- La2NiAl intermetallic in R3m, No. 160: r2SCAN E_form -0.31 eV atom⁻¹
- magnesium ruthenium hydride (Mg2RuH6) in Fm-3m, No. 225: r²SCAN+rVV10 E_form -0.41 eV atom⁻¹
- Ti4MoFe3 in P4/mmm: r2SCAN E_form -0.15 eV atom⁻¹
- Ti4AgGa7Al4 intermetallic in P4/mmm, No. 123: r2SCAN E_form -0.38 eV atom⁻¹
- HfZrMn4 in R3m: r2SCAN E_form -0.14 eV atom⁻¹
- AgAsSe2 in R-3m, No. 166: PBE0 E_form -0.06 eV atom⁻¹ [observed: AgAsSe2 (phase not stated): formation enthalpy -54.4 kJ/mol, or -0.141 eV/atom (298 K, EMF)]
- Y3CSb in Cmmm, No. 65: r2SCAN E_form -0.79 eV atom⁻¹
- HfCrSi2C4 in P3m1, No. 156: WC (remark: doubtful: it includes the strain energy of another functional's geometry) E_form 0.06 eV atom⁻¹
- palladium indium antimonide (PdInSb) in Fmmm, No. 69: LDA (remark: doubtful: it includes the strain energy of another functional's geometry) E_form -0.33 eV atom⁻¹
- ZrPt2Se5Te in Cm, No. 8: r²SCAN+D3(BJ) E_form -0.71 eV atom⁻¹
- Ti3Si in Cmcm: r2SCAN E_form -0.47 eV atom⁻¹
- thallium aluminum chromium selenide (Tl3AlCr2Se6) in C2/m, No. 12: r2SCAN E_form -0.74 eV atom⁻¹
- zinc selenide (ZnSe) in P6_3/mmc, No. 194: LDA E_form -0.39 eV atom⁻¹ [observed: ZnSe (cubic, F-43m): formation enthalpy -168 kJ/mol]
- Cs3Ga4Al5 intermetallic in I-4m2, No. 119: r2SCAN E_form -0.13 eV atom⁻¹
- LaY3ON3 in R3m, No. 160: r²SCAN+rVV10 E_form -2.27 eV atom⁻¹
- La2ScNiPt2C4 in Pm: r2SCAN E_form -0.56 eV atom⁻¹
- ordered CSi1.5Ge2.5 in R3m, No. 160: PET-OMAD-S (machine-learned potential) E_form 0.42 eV atom⁻¹
- gold aluminum fluoride (AuAlF8) in P-1, No. 2: r²SCAN+rVV10 E_form -2.13 eV atom⁻¹
- C8H6Cl2O2 in P-1, No. 2: r²SCAN+rVV10 E_form -0.27 eV atom⁻¹
- cesium americium iodide (CsAmI6) in R-3m, No. 166: r²SCAN+rVV10 E_form -1.00 eV atom⁻¹
- BiSbSi2O7 in C2, No. 5: rVV10 (remark: doubtful: it includes the strain energy of another functional's geometry) E_form -2.20 eV atom⁻¹
- Sc3MnIr4 intermetallic in P4/mmm, No. 123: r2SCAN E_form -0.92 eV atom⁻¹
- Tc3Ru intermetallic in Pm-3m, No. 221: r2SCAN E_form 0.04 eV atom⁻¹
- yttrium niobium sulfide (Y2NbS5) in P1, No. 1: r²SCAN+rVV10 E_form -1.93 eV atom⁻¹